Cr2Ni9Zn [P4/mmm]
functional: DFT (r2SCAN)
E_above_hull: 16 meV atom⁻¹
cohesive energy (E_coh): 4.22 eV per atom
N(EF): 1.06 per eV per atom
unrenormalized Sommerfeld coefficient γ0: 30.0 mJ/(mol K²)
calculated density: 8.80 g/cm3

ScPd3In2 [P-3m1]
functional: DFT (r2SCAN)
E_above_hull: 4 meV atom⁻¹
cohesive energy (E_coh): 4.30 eV per atom
N(EF): 0.43 per eV per atom
unrenormalized Sommerfeld coefficient γ0: 6.06 mJ/(mol K²)
calculated density: 9.43 g/cm3

Y2Rh5InB2 [P4/mbm]
functional: DFT (r2SCAN)
E_above_hull: 0.0 meV atom⁻¹
cohesive energy (E_coh): 5.87 eV per atom
N(EF): 0.31 per eV per atom
unrenormalized Sommerfeld coefficient γ0: 7.3 mJ/(mol K²)
calculated density: 9.30 g/cm3

Y4MgS5 [I4/m]
functional: DFT (r2SCAN)
E_above_hull: 55 meV atom⁻¹
cohesive energy (E_coh): 5.40 eV per atom
N(EF): 0.34 per eV per atom
unrenormalized Sommerfeld coefficient γ0: 7.9 mJ/(mol K²)
calculated density: 4.37 g/cm3

Ag3PtI2Cl6 [C2/m]
functional: r²SCAN+rVV10
E_above_hull: 42 meV atom⁻¹
cohesive energy (E_coh): 2.75 eV per atom
N(EF): 0.57 per eV per atom
unrenormalized Sommerfeld coefficient γ0: 16.1 mJ/(mol K²)
calculated density: 5.46 g/cm3
formation energy with SOC: -0.552 eV per atom

Mn6CoRu [Cmmm]
functional: DFT (r2SCAN)
E_above_hull: 23 meV atom⁻¹
cohesive energy (E_coh): 3.94 eV per atom
N(EF): 0.35 per eV per atom
unrenormalized Sommerfeld coefficient γ0: 6.56 mJ/(mol K²)
calculated density: 7.55 g/cm3

PdCu6Au [P4/mmm]
functional: DFT (r2SCAN)
E_above_hull: 0.0 meV atom⁻¹
cohesive energy (E_coh): 3.94 eV per atom
N(EF): 0.24 per eV per atom
unrenormalized Sommerfeld coefficient γ0: 4.48 mJ/(mol K²)
calculated density: 11.2 g/cm3
formation energy with SOC: -0.086 eV per atom

Y11In6Ge4 [I4/mmm]
functional: DFT (r2SCAN)
E_above_hull: 0.0 meV atom⁻¹
cohesive energy (E_coh): 4.41 eV per atom
N(EF): 0.39 per eV per atom
unrenormalized Sommerfeld coefficient γ0: 19.1 mJ/(mol K²)
calculated density: 6.02 g/cm3